| crystal | space group | system | method | 50% thermal conductivity accumulation frequency at 100 nm grain size [cm-1] | 90% thermal conductivity accumulation frequency at 100 nm grain size [cm-1] |
|---|---|---|---|---|---|
| Ba2CaC6O6N6 | R-3 | at 300 K | r²SCAN | 64 | 162 |
| hexagonal perovskite Ba₃MgRu₂O₉ | - | for T = 600 K | r²SCAN | 65 | 268 |